{"compound": "intermetallic Zr2CrAu", "space_group": "Fm-3m, No. 225", "method": "PET-OMat-S (machine-learned potential)", "formation enthalpy [eV per atom]": -0.10}
{"compound": "cubic perovskite BaNbO3", "method": "DFT (r2SCAN)", "formation enthalpy [eV per atom]": -3.17}
{"compound": "rubidium tin sulfide (RbSnS3)", "space_group": "P-1, No. 2", "method": "r2SCAN+rVV10", "formation enthalpy [eV per atom]": -0.84}
{"compound": "intermetallic HfScAu8Zn2", "space_group": "P-1, No. 2", "method": "optB88-vdW", "remark": "doubtful: it includes the strain energy of another functional's geometry", "formation enthalpy [eV per atom]": -0.47}
{"compound": "Nb4AuGeC2", "space_group": "P-6m2, No. 187", "method": "DFT (r2SCAN)", "formation enthalpy [eV per atom]": -0.52}
{"compound": "intermetallic BaPdZn", "space_group": "P213, No. 198", "method": "DFT (r2SCAN)", "formation enthalpy [eV per atom]": -0.51}
{"compound": "intermetallic ZrPtGa", "space_group": "P-62c, No. 190", "method": "DFT (r2SCAN)", "formation enthalpy [eV per atom]": -1.08}
{"compound": "calcium nickel phosphide (Ca5Ni9P7)", "space_group": "P-6, No. 174", "method": "DFT (r2SCAN)", "formation enthalpy [eV per atom]": -0.84}
{"compound": "strontium chlorite", "space_group": "Ccce, No. 68", "method": "r2SCAN+rVV10", "formation enthalpy [eV per atom]": -1.02}
{"compound": "C10H8Cl2Cu2N2", "space_group": "P21/c, No. 14", "method": "r2SCAN+rVV10", "formation enthalpy [eV per atom]": -0.10}
{"compound": "neodymium magnesium ruthenium oxide (Nd2MgRuO6)", "space_group": "P21/c, No. 14", "method": "DFT (r2SCAN)", "formation enthalpy [eV per atom]": -2.83}
{"compound": "CoGa2O4", "space_group": "Imma", "method": "HSEsol", "formation enthalpy [eV per atom]": -1.91}
{"compound": "TaTiW6", "space_group": "P4/mmm", "method": "DFT-PBEsol", "formation enthalpy [eV per atom]": -0.09}
{"compound": "Ge3As2Se3", "space_group": "R3m, No. 160", "method": "r2SCAN+rVV10", "formation enthalpy [eV per atom]": -0.14}
{"compound": "Co10SiGe", "space_group": "Imm2", "method": "AM05", "remark": "doubtful: it includes the strain energy of another functional's geometry", "formation enthalpy [eV per atom]": -0.14}
{"compound": "intermetallic Sr4Au3Al", "space_group": "Pmm2, No. 25", "method": "DFT (r2SCAN)", "formation enthalpy [eV per atom]": -0.65}